{"compound": "FeRu2", "space_group": "#11", "method": "BEEF-vdW", "total magnetic moment per formula unit [μB]": 0.00}
{"compound": "Hf2Ni2OsIr3", "space_group": "#65", "method": "DFT-r2SCAN", "total magnetic moment per formula unit [μB]": 0.00}
{"compound": "CeNi2As2", "space_group": "I4/mmm", "method": "PW91", "remark": "doubtful", "total magnetic moment per formula unit [μB]": 0.30}
{"compound": "NaAlS2", "space_group": "C2/c", "method": "r2SCAN+rVV10", "total magnetic moment per formula unit [μB]": 0.00}
{"compound": "chalcopyrite BeGeAs2", "method": "HSE06+D3", "total magnetic moment per formula unit [μB]": 0.00}
{"compound": "Ce4N2Te2S", "space_group": "#12", "method": "DFT-r2SCAN", "total magnetic moment per formula unit [μB]": 3.92}
{"compound": "Rh3Se8", "space_group": "#148", "method": "DFT-r2SCAN", "total magnetic moment per formula unit [μB]": 0.00}
{"compound": "Gd3TaO7", "space_group": "#63", "method": "DFT-r2SCAN", "total magnetic moment per formula unit [μB]": 7.00}
{"compound": "CaSiI4", "space_group": "#11", "method": "r2SCAN+rVV10", "total magnetic moment per formula unit [μB]": 0.00}
{"compound": "SrCaCoH5", "space_group": "Imm2", "method": "DFT-r2SCAN", "total magnetic moment per formula unit [μB]": 0.00}
{"compound": "Ta2NbTe2", "space_group": "#139", "method": "r2SCAN+rVV10", "total magnetic moment per formula unit [μB]": 0.00}
{"compound": "Hf14ZrReO32", "space_group": "#1", "method": "DFT-r2SCAN", "total magnetic moment per formula unit [μB]": 3.00}
{"compound": "Mg4Cu", "space_group": "P4/nbm", "method": "DFT-r2SCAN", "total magnetic moment per formula unit [μB]": 0.00}
{"compound": "RbBeB3O6", "space_group": "P-6", "method": "r2SCAN+rVV10", "total magnetic moment per formula unit [μB]": 0.00}
{"compound": "RbHgF3", "space_group": "Cmce", "method": "DFT-r2SCAN", "total magnetic moment per formula unit [μB]": 0.00}
{"compound": "ScRhCu2", "space_group": "#216", "method": "DFT-r2SCAN", "total magnetic moment per formula unit [μB]": 0.00}
{"compound": "CsAgC2", "space_group": "#131", "method": "DFT-r2SCAN", "total magnetic moment per formula unit [μB]": 0.00}
{"compound": "CsVMo2O8", "space_group": "P-3m1", "method": "HSE03", "remark": "other calculations of this phase find no net moment", "total magnetic moment per formula unit [μB]": 2.00}
{"compound": "Ba2PbB6O12", "space_group": "#148", "method": "DFT-r2SCAN", "total magnetic moment per formula unit [μB]": 0.00}
{"compound": "NaZr2O2", "space_group": "#166", "method": "DFT-r2SCAN", "total magnetic moment per formula unit [μB]": 0.00}
{"compound": "SiC", "space_group": "P21", "method": "r2SCANh", "total magnetic moment per formula unit [μB]": 0.00}
{"compound": "ScNb4Fe5", "space_group": "#123", "method": "TPSS", "remark": "another spin order may be lower", "total magnetic moment per formula unit [μB]": 3.37}
{"compound": "Zr2PdGe", "space_group": "#11", "method": "r2SCAN+rVV10", "total magnetic moment per formula unit [μB]": 0.00}
{"compound": "lacunar spinel GaV4Se8", "space_group": "#216", "method": "MS2", "total magnetic moment per formula unit [μB]": 5.00}